Computed values

Task: estimate the r2SCAN meta-GGA result for ZrTi8O6 [P2/m].
Answer: bulk modulus 184 GPa

Q: What does r2SCAN+rVV10 give for AuSbI4 [C2/c]?
A: The electron occupation of the 5d subshell per gold atom is 9.7, the Au 5d-band center vs. VBM (occupied states) is -2.44 eV, the electron occupation of the 5s subshell per antimony atom is 2.0, the Sb 5s-band center vs. VBM (occupied states) is -8.25 eV, the electron occupation of the 5p subshell per antimony atom is 2.4 and the electron occupation of the 5p subshell per iodine atom is 5.2.

Q: What does r2SCAN meta-GGA give for Na6Be8O11 [P-1]?
A: The elastic stiffness constant C45 is -8.4 GPa, the elastic stiffness constant C46 is 12.7 GPa and the elastic stiffness constant C56 is -8.8 GPa.

Task: estimate the r2SCAN meta-GGA result for C15H12ClF2N3O3 [P-1].
Answer: r2SCAN Eg w/o SOC 1.75 eV

Q: What does r2SCAN+rVV10 with HSE06 band edges give for MgF2(110) [P4_2/mnm]/PdS(101) [P4_2/m]?
A: The barrier height for holes going from the film to the substrate is -4.36 eV and the barrier height for electrons going from the substrate to the film is 4.39 eV.

Task: estimate the r2SCAN+rVV10 result for a (100)-oriented LiTlBa2Te3 surface [Cmce].
Answer: γ_surf 0.35 J/m^2

Task: estimate the DFT-LDA result for Rb2TeO4 [I-42m].
Answer: G_Hill 2.43 GPa, E_Hill 7.00 GPa, elastic stiffness c11 30.34 GPa, elastic stiffness c12 21.35 GPa and elastic stiffness c13 17.02 GPa

Task: estimate the r2SCAN meta-GGA result for Ba2LaBiNi2Ru2O12 [R-3].
Answer: ρ 7.52 g/cm3, decomposition energy ΔEd (compound minus competing phases) 16 meV per atom and crystal binding energy relative to isolated atoms 5.28 eV atom⁻¹

Task: estimate the r2SCAN meta-GGA result for Zr4Ir4Si3Ge [Pm].
Answer: minimum first-shell distance around Ge 2.520 Å and d_max from Ge to its first coordination shell 2.835 Å

Task: estimate the DFT (PBEsol) result for InTaS2 [P-6m2].
Answer: shear modulus of elasticity 31 GPa and Young's modulus (Y) 81 GPa

Task: estimate the r2SCAN meta-GGA result for CsRbAg6Te4 [C2/m].
Answer: conduction-band effective mass 0.69 m₀

Task: estimate the r2SCAN meta-GGA result for the interface between a-Al0.5Y0.5O1.29N0.14 and Ge (remark: a learned potential made the glass; this method failed its lab check).
Answer: density ρ of the insulating film 4.053 g/cm3 and ε∞ of the gate dielectric 3.421

Task: estimate the r2SCAN meta-GGA result for ScHf5 [P-62m].
Answer: calculated band gap 0.00 eV

Task: estimate the r2SCAN+U result for Na4FeO3 [P2_1/c].
Answer: largest on-site spin moment (sphere-integrated) 3.26 Bohr magnetons and energy of the most stable non-altermagnetic spin configuration with respect to the most stable altermagnetic one -0.3 meV per magnetic atom

Q: What does r2SCAN+rVV10 give for Sb-121 Moessbauer spectrometry of Li2SbBr6 [Pnnm]?
A: The Sb isomer shift δ (vs. InSb) is -4.55 mm/s, the Mössbauer quadrupole coupling of antimony is 0.84 mm/s, the EFG tensor eigenvalue Vzz for Sb is -1.91 ×10²¹ V/m² and the Sb-site field-gradient asymmetry parameter is 0.17.

Q: What does r2SCAN+rVV10 give for Cs3InBi2 [Ibam]?
A: The electron effective mass for density of states calculations is 0.14 m₀, the conduction band effective density of states Nc at 300 K is 1.3e+18 cm^-3, the E_CB2 − E_CB1 is 0.80 eV, the hole effective mass mh* is 1.5 m₀, the density of states effective mass of holes is 2.4 m₀ and the effective DOS Nv (T = 300 K) is 9.3e+19 cm^-3.